Within PBEsol, monoclinic K2HfCl2Br4 (space group C2/m, #12) is found to have a unit cell volume of 552.2 Å³ and a number of atoms in the cell of 18.

Within r2SCAN, monoclinic rubidium dichromate (space group C2/c, #15) is found to have a volume of the unit cell of 781.4 Å³, a number of formula units Z of 4 and a volume per atom of 17.76 Å³.

orthorhombic InGa3N4 (space group Amm2, #38) was studied in SevenNet-0 (machine-learned potential), where its unit cell volume equals 204.3 Å³ and its number of formula units Z equals 2.

orthorhombic Ag2BaGeSe4 (space group I222, #23) was studied in r2SCAN, where its unit-cell volume (16 atoms) equals 434.2 Å³.

Within PBEsol, MoN (space group F-43m) is found to have a volume of the conventional unit cell of 97.28 Å³ and a number of atoms in the cell of 8.

orthorhombic HfZnAl (space group Imma, #74) was studied in r2SCAN, where its volume of the unit cell equals 198.4 Å³ and its number of formula units Z equals 4.

tetragonal CaZnF4 (space group I41/a, #88) was studied in r²SCAN+rVV10, where its cell volume V equals 299.0 Å³, its number of atoms in the cell equals 24 and its volume per atom equals 12.46 Å³.

Pt2AgCu3 (space group Amm2) was studied in EAM (force field), where its volume of the conventional unit cell equals 159.4 Å³, its number of formula units Z equals 2 and its volume per atom equals 13.28 Å³.

Within r2SCAN, LuB6 (space group Pm-3m) is found to have a cell volume of 67.37 Å³, a number of formula units Z of 1 and a volume per atom of 9.624 Å³.

orthorhombic TaMo3 (space group Immm, #71) was studied in PBEsol, where its cell volume V (16 atoms) equals 253.2 Å³ and its volume per atom equals 15.83 Å³.

rhombohedral Li5Zn2N3 (space group R3m, #160) was studied in r2SCAN, where its conventional cell volume (hexagonal axes) equals 337.5 Å³ and its number of formula units Z equals 3.

Within MACE-MPA-0 (machine-learned potential), rhombohedral HgSn3S4 (space group R-3m, #166) is found to have a unit cell volume (hexagonal axes, Z = 3) of 575.7 Å³ and a volume per atom of 23.99 Å³.

rhombohedral La2PdTe (space group R-3m, #166) was studied in HSE03, where its unit cell volume (hexagonal axes, Z = 3) equals 376.5 Å³.

Within r2SCAN, hexagonal Sc2Re3Al (space group P63/mmc, #194) is found to have a volume of the unit cell (12 atoms) of 204.5 Å³.

Within MACE-MPA-0 (machine-learned potential), tetragonal TiHf2C2N (space group I4mm, #107) is found to have a conventional cell volume (12 atoms) of 138.5 Å³.

Within LDA, trigonal MgCd2F6 (space group P-31m, #162) (remark: doubtful: it relaxed to a cell whose proportions differ from the given one's by over 8%) is found to have a cell volume of 110.5 Å³ and a number of atoms in the cell of 9.